Crystal & Symmetry & Method & Remark & Formation energy [eV/atom] & expt. \\
\hline
YTaAs$_{2}$O$_{12}$Se & Cc & r2SCAN meta-GGA & - & -1.9 & - \\
CdSc$_{2}$ & Cmcm & vdW-DF-cx & - & -0.3 & - \\
VCe$_{2}$RaO$_{5}$ & Immm & r2SCAN+U & - & -3.2 & - \\
Ac$_{5}$KS$_{8}$ & I-4 & r2SCAN+rVV10 & - & -2.5 & - \\
Mo6SbS8 & R-3 & r2SCAN meta-GGA & - & -0.7 & - \\
NpAsSe & P2$_{1}$/m & r2SCAN meta-GGA & - & -1.5 & - \\
AgAlSnTe4 & I-4 & DFT (PBEsol) & - & -0.2 & - \\
GaAuTe$_{2}$ & I-42m & r2SCANh & - & -0.3 & - \\
TaTl$_{3}$Se$_{4}$ & I-43m & r2SCAN+rVV10 & - & -0.7 & - \\
Li$_{6}$Cu$_{9}$P$_{8}$O$_{32}$ & P-1 & r2SCAN+U & - & -2.0 & - \\
CuPtNb$_{2}$ & P4/mmm & r2SCAN meta-GGA & - & -0.3 & - \\
MnB$_{2}$ & R-3m & OFR2 & doubtful: it includes the strain energy of another functional's geometry & -0.3 & MnB2 (P6/mmm): formation enthalpy = -94.14 kJ/mol (298 K) \\